Computed values

With TM, we obtain for Nb5Mo (Cmmm) a unit cell volume of 208.5 Å³ and a number of atoms in the cell of 12. With DFT (r2SCAN), we obtain for yttrium sesquioxide (P42/mcm, #132) a unit cell volume of 159.5 Å³, a number of atoms in the cell of 10 and a volume per atom of 15.95 Å³. With DFT (r2SCAN), we obtain for hafnium dinitride (I4/mcm, #140) a volume of the unit cell of 116.9 Å³ and a number of formula units Z of 4. With DFT (r2SCAN), we obtain for Pr3Ta2N6 (I4/mmm, #139) a unit cell volume of 327.6 Å³, a number of formula units Z of 2 and a volume per atom of 14.89 Å³. With r2SCAN+rVV10, we obtain for C16H13F6N5O (P1, #1) a volume of the unit cell of 380.5 Å³ and a number of formula units Z of 1. Calculations on Heusler Ir2MnAl (Fm-3m, #225) with DFT (r2SCAN) yield a unit-cell volume of 219.5 Å³ and a number of atoms in the cell of 16. With rev-vdW-DF2, we obtain for Ti3Pt3Ge2C (I-4m2, #119) a unit cell volume of 300.6 Å³, a number of formula units Z of 2 and a volume per atom of 16.70 Å³. Calculations on PdAg8 (I4/mmm, #139) with EAM (force field) yield a volume of the unit cell (Z = 2) of 302.1 Å³ and a volume per atom of 16.79 Å³.